We ran DFT (r2SCAN) on MgCoIrGa (space group F4̄3m, #216) and found that its calculated band gap with SOC is 0.00 eV.